DFT results

DFT-r2SCAN run on monoclinic HfPd6Cu2 in C2/m finished: average Bader volume of Hf = 12.2 Å3, average Bader volume of Pd = 16.1 Å3, average Bader volume of Cu = 12.0 Å3
r2SCAN+U run on monoclinic SrCoTaO5 in C2/c finished: average Bader volume of Sr = 16.9 Å3, average Bader volume of Co = 9.9 Å3, average Bader volume of Ta = 8.9 Å3, average Bader volume of O = 14.6 Å3
DFT-r2SCAN run on orthorhombic Ca3Au4Ge4 in Immm finished: average Bader volume of Ca = 14.3 Å3, average Bader volume of Au = 26.8 Å3, average Bader volume of Ge = 22.1 Å3
DFT-r2SCAN run on tetragonal Cu4AuZn8 in I4/mmm finished: average Bader volume of Cu = 12.5 Å3, average Bader volume of Au = 21.7 Å3, average Bader volume of Zn = 13.2 Å3
DFT-r2SCAN run on tetragonal Sc5Mg4Au in P4/mmm finished: average Bader volume of Sc = 16.6 Å3, average Bader volume of Mg = 26.4 Å3, average Bader volume of Au = 34.4 Å3
DFT-r2SCAN run on orthorhombic Zr3CoRh2 in Cmmm finished: average Bader volume of Zr = 13.9 Å3, average Bader volume of Co = 17.9 Å3, average Bader volume of Rh = 22.2 Å3
DFT-r2SCAN run on rhombohedral BaSi(BO3)2 in R-3 finished: average Bader volume of Ba = 23.4 Å3, average Bader volume of Si = 2.5 Å3, average Bader volume of B = 1.6 Å3, average Bader volume of O = 13.5 Å3
DFT-r2SCAN run on RbBa2PaO5 in Immm finished: average Bader volume of Rb = 28.3 Å3, average Bader volume of Ba = 26.1 Å3, average Bader volume of Pa = 15.6 Å3, average Bader volume of O = 17.3 Å3
DFT-r2SCAN run on orthorhombic TmWC2 in Pnma finished: average Bader volume of Tm = 12.6 Å3, average Bader volume of W = 12.7 Å3, average Bader volume of C = 12.5 Å3
r2SCAN+rVV10 run on monoclinic KGa3Cl8 in C2/m finished: average Bader volume of K = 22.3 Å3, average Bader volume of Ga = 15.7 Å3, average Bader volume of Cl = 32.6 Å3
r2SCAN+rVV10 run on rhombohedral Na3InPu3Se8 in R-3m finished: average Bader volume of Na = 9.6 Å3, average Bader volume of In = 17.0 Å3, average Bader volume of Pu = 20.9 Å3, average Bader volume of Se = 37.0 Å3
r2SCAN+rVV10 run on triclinic FrSnS3 in P-1 finished: average Bader volume of Fr = 42.6 Å3, average Bader volume of Sn = 16.7 Å3, average Bader volume of S = 32.1 Å3
r2SCAN+rVV10 run on rhombohedral Ba8Pt3Au in R-3m finished: average Bader volume of Ba = 45.5 Å3, average Bader volume of Pt = 44.1 Å3, average Bader volume of Au = 47.6 Å3
DFT-r2SCAN run on rhombohedral Yb2MgRuO6 in R-3 finished: average Bader volume of Yb = 13.0 Å3, average Bader volume of Mg = 4.5 Å3, average Bader volume of Ru = 9.8 Å3, average Bader volume of O = 12.5 Å3
DFT-r2SCAN run on tetragonal FeNi3Pt12 in P4/mmm finished: average Bader volume of Fe = 9.3 Å3, average Bader volume of Ni = 9.9 Å3, average Bader volume of Pt = 15.9 Å3
DFT-r2SCAN run on MoPtSi in Pnma finished: average Bader volume of Mo = 14.4 Å3, average Bader volume of Pt = 19.0 Å3, average Bader volume of Si = 9.9 Å3